| formula | space group | method | result |
|---|---|---|---|
| monoclinic C$_{12}$H$_{16}$N$_4$O$_6$S | P2$_1$, #4 | r2SCAN+rVV10 | unit cell volume (Z = 2) 678.6 Å³; volume per atom 8.700 Å³ |
| orthorhombic Ta$_2$TiSi$_6$ | C222, #21 | PBEsol | unit cell volume (Z = 2) 254.7 Å³; volume per atom 14.15 Å³ |
| rock-salt scandium monosulphide | Fm$\bar{3}$m, #225 | PBEsol | unit cell volume 136.8 Å³; number of atoms in the cell 8 |
| rhombohedral Hf$_3$ZrC$_4$ | R$\bar{3}$m, #166 | r2SCAN | unit cell volume (hexagonal axes) 303.4 Å³; number of atoms in the cell 24 |
| orthorhombic KGaGeSe$_4$ | Pnnm, #58 | r2SCAN+rVV10 | unit cell volume 812.6 Å³; number of atoms in the cell 28 |
| cubic Sr$_6$ZrO$_8$ | Fm$\bar{3}$m, #225 | r2SCAN0 | unit cell volume (60 atoms) 1031 Å³ |
| orthorhombic yttrium polyphosphate | C222$_1$, #20 | r2SCAN | unit cell volume 658.3 Å³; number of formula units Z 4; volume per atom 12.66 Å³ |
| monoclinic NbWS$_4$ | P2/m, #10 | HSE06+D3(BJ) | unit cell volume 104.3 Å³; number of atoms in the cell 6 |